Simulation summary

With r2SCAN, we obtain for Ca1 S2 Sr1 in R-3m, no. 166 a magnetic moment of 0.00 μB per formula unit.
With HSEsol, we obtain for Mn2BiCl in P4mm a magnetic moment of 0.00 μB per formula unit.
Calculations on Fe1 Ga1 Ir1 Ni1 in F-43m, no. 216 with optB88-vdW yield a magnetic moment of 3.39 μB per formula unit.
With r2SCAN+U+rVV10, we obtain for distorted infinite-layer CaFeO2 a magnetic moment of 0.00 μB per formula unit.
With r2SCAN, we obtain for trivanadium heptoxide (V3O7) in C2, no. 5 (remark: the magnetic order is undecided) a magnetic moment of 1.0 μB per formula unit.
With revPBE, we obtain for antiperovskite Fe3RhN a magnetic moment of 9.06 μB per formula unit.
Calculations on H6 Li1 Pb1 Ti1 in F-43m, no. 216 with AM05 yield a magnetic moment of 0.38 μB per formula unit.
With r2SCAN, we obtain for Al1 Cs1 Cu1 F6 in Pnma, no. 62 a magnetic moment of 0.00 μB per formula unit.
Calculations on Fe2InSb in P21 with PBE (remark: another spin order may be lower) yield a magnetic moment of 3.05 μB per formula unit.
Calculations on Cd1 N4 Si2 Zn1 in Pc, no. 7 with HSE06 yield a magnetic moment of 0.00 μB per formula unit.
With MS-B86bl, we obtain for Co4 Rh1 in I4/m, no. 87 a magnetic moment of 8.25 μB per formula unit.
Calculations on InGa3Se3S in P3m1 with vdW-DF-cx yield a magnetic moment of 0.00 μB per formula unit.